ZnAu2SiS4 (space group I-4, tetragonal) | r²SCAN | unit cell volume 326.2 Å³ | number of formula units Z 2 | volume per atom 20.39 Å³
InGaSe2 (space group R3m, rhombohedral) | PET-OMAD-S+D3(BJ) (machine-learned potential) | cell volume (hexagonal axes) 299.5 Å³ | number of atoms in the cell 12
K2LiPa3S8 (space group Cm, monoclinic) | r2SCAN+rVV10 | unit cell volume (Z = 2) 822.9 Å³
LiVO3 (space group R3c, rhombohedral) | PBE | unit cell volume (hexagonal axes) 294.6 Å³ | number of formula units Z 6